{"formula": "Pd3Mg7", "sg": "Im-3m", "xc": "mBEEF", "formation enthalpy [eV per atom]": -0.5}
{"formula": "La2Cu3Au2", "sg": "C2/m", "xc": "r²SCAN", "formation enthalpy [eV per atom]": -0.5}
{"formula": "Zn16PSe15", "sg": "Cm", "xc": "r2SCANh", "formation enthalpy [eV per atom]": -0.8}
{"formula": "Mg3PtAl3Ge2", "sg": "P-62m", "xc": "r²SCAN", "formation enthalpy [eV per atom]": -0.5}
{"formula": "sodium octahydrotriborate", "sg": "Pmn2_1", "xc": "r2SCAN+rVV10", "formation enthalpy [eV per atom]": -0.2}
{"formula": "NbRuRhPd", "sg": "Pmmm", "xc": "r²SCAN", "formation enthalpy [eV per atom]": -0.4}
{"formula": "LaPd4Zn", "sg": "Cmmm", "xc": "GAM", "formation enthalpy [eV per atom]": -0.6}
{"formula": "Rb4MnBr7", "sg": "C2/m", "xc": "r2SCAN+U+rVV10", "formation enthalpy [eV per atom]": -1.6}